Calculated properties

At the r²SCAN level, the Nb-Co-Ru compound Nb4CoRu5 [C2/m] shows an energy above hull of 22 meV/atom, a cohesive energy of 6.44 eV/atom, a states at Fermi level of 0.42 per eV per atom, an unenhanced Sommerfeld coefficient of 9.9 mJ/(mol K²) and a density of 10.23 g/cm³.

According to r²SCAN, Ag2Al5 [R-3m] has an energy above hull of 13 meV/atom, a cohesive energy of 3.40 eV/atom, a states at Fermi level of 0.35 per eV per atom, an unenhanced Sommerfeld coefficient of 5.74 mJ/(mol K²) and a density of 5.10 g/cm³.

According to a learned potential, quasi-harmonic to first order, at constant pressure, without any electrons' part, on a structure that the potential relaxed and DFT didn't, CuBS2 [I-42d] has a heat capacity at constant pressure at 300 K by a learned potential of 78.0 J/(mol K).

At the r²SCAN level, Ba6Sr8Ni [R-3] shows an energy above hull of 17 meV/atom, a cohesive energy of 2.08 eV/atom, a states at Fermi level of 0.94 per eV per atom, an unenhanced Sommerfeld coefficient of 33.1 mJ/(mol K²) and a density of 3.07 g/cm³.

According to PBEsol+DMFT, the hafnium vanadium platinum sulfide HfVPtS6 [P3m1] has an electronic heat capacity coefficient γ of 40.860 mJ/(mol K²).

In experiments on UPdSn (P63/mmc), the Sommerfeld coefficient is 4.29 mJ/(mol K²) (CaIn2 type). At the r²SCAN level, UPdSn [P63/mmc] shows an energy above hull of 0.0 meV/atom, a cohesive energy of 4.83 eV/atom, a states at Fermi level of 0.46 per eV per atom, an unenhanced Sommerfeld coefficient of 3.24 mJ/(mol K²), a density of 12.26 g/cm³ and a formation energy with spin-orbit coupling of -0.537 eV/atom.

At the r²SCAN level, the Pt-Cu-Au compound PtCuAu3 [C2/c] shows an energy above hull of 64 meV/atom, a cohesive energy of 3.98 eV/atom, a states at Fermi level of 0.32 per eV per atom, an unenhanced Sommerfeld coefficient of 3.75 mJ/(mol K²), a density of 17.65 g/cm³ and a formation energy with spin-orbit coupling of -0.014 eV/atom.

According to PBEsol+DMFT, a (11-20)-oriented surface of Co-Cu-Al compound Co3CuAl2 [P3m1] (thickness t = 3.9 Å) has an electronic heat capacity coefficient γ of 101.46 mJ/(mol K²).

According to r²SCAN, Ta3SiC [Cmcm] has a vibrational entropy (50 K) of 9.5 J/(mol K), a vibrational entropy (100 K) of 38.0 J/(mol K), a vibrational entropy (200 K) of 88.5 J/(mol K), a vibrational entropy (298 K) of 127.0 J/(mol K), a vibrational entropy (600 K) of 205.0 J/(mol K) and a vibrational entropy (1000 K) of 266.5 J/(mol K).

At the PBEsol+DMFT level, the Lu-Rh-Ni compound Lu3RhNi2 [P4/mmm] shows an electronic heat capacity coefficient γ of 8.946 mJ/(mol K²).

At the r2SCAN+U+rVV10 level, the cobalt iridium bromide Co2IrBr8 [P-1] shows an energy above hull of 24 meV/atom, a states at Fermi level of 0.06 per eV per atom, an unenhanced Sommerfeld coefficient of 1.5 mJ/(mol K²), a density of 5.49 g/cm³ and a formation energy with spin-orbit coupling of -0.490 eV/atom.

According to r²SCAN, PuAu2Si2 [I4/mmm] has an energy above hull of 0.0 meV/atom, a cohesive energy of 4.41 eV/atom, a states at Fermi level of 0.68 per eV per atom, an unenhanced Sommerfeld coefficient of 8.00 mJ/(mol K²), a density of 12.32 g/cm³ and a formation energy with spin-orbit coupling of -0.525 eV/atom.